Computed values

We ran DFT (r2SCAN) on In3 Sc2 Zn3 in P-6m2 and found that its energy above hull is 92 meV/atom, its cohesive energy is 2.75 eV/atom, its states at Fermi level is 0.38 per eV per atom, its unenhanced Sommerfeld coefficient is 7.12 mJ/(mol K²) and its density is 6.71 g/cm³.
When Cu1 Ni2 in I4/mmm is calculated with DFT (r2SCAN), the energy above hull is 43 meV/atom, the cohesive energy is 4.36 eV/atom, the states at Fermi level is 0.68 per eV per atom, the unenhanced Sommerfeld coefficient is 4.77 mJ/(mol K²) and the density is 9.26 g/cm³.
We ran DFT (r2SCAN) on Ag2 Ca1 In5 in Immm and found that its energy above hull is 59 meV/atom, its cohesive energy is 2.68 eV/atom, its states at Fermi level is 0.33 per eV per atom, its unenhanced Sommerfeld coefficient is 6.24 mJ/(mol K²) and its density is 7.05 g/cm³.
We ran DFT (r2SCAN) on Ag2 Ni1 Y8 in C2/m and found that its energy above hull is 54 meV/atom, its cohesive energy is 4.08 eV/atom, its states at Fermi level is 0.80 per eV per atom, its unenhanced Sommerfeld coefficient is 20.7 mJ/(mol K²) and its density is 5.49 g/cm³.
When Hf2Ru5GaSi2 in P4/mbm is calculated with DFT (r2SCAN), the energy above hull is 0.0 meV/atom, the cohesive energy is 6.39 eV/atom, the states at Fermi level is 0.30 per eV per atom, the unenhanced Sommerfeld coefficient is 7.0 mJ/(mol K²), the density is 11.08 g/cm³ and the formation energy with spin-orbit coupling is -0.755 eV/atom.
We ran DFT (r2SCAN) on Ni2 Sc3 Y2 in C2/m and found that its energy above hull is 39 meV/atom, its cohesive energy is 4.47 eV/atom, its states at Fermi level is 1.05 per eV per atom, its unenhanced Sommerfeld coefficient is 17.43 mJ/(mol K²) and its density is 4.60 g/cm³.
When Ba2FeIrO6 in P-3m1 is calculated with r²SCAN+U, the energy above hull is 0.0 meV/atom, the states at Fermi level is 0.19 per eV per atom, the unenhanced Sommerfeld coefficient is 4.5 mJ/(mol K²), the density is 7.64 g/cm³ and the formation energy with spin-orbit coupling is -2.151 eV/atom.
We ran DFT (r2SCAN) on ordered CeGa0.5Al2.5 in Amm2 and found that its energy above hull is 6 meV/atom, its cohesive energy is 4.07 eV/atom, its states at Fermi level is 0.68 per eV per atom, its unenhanced Sommerfeld coefficient is 6.44 mJ/(mol K²) and its density is 4.77 g/cm³.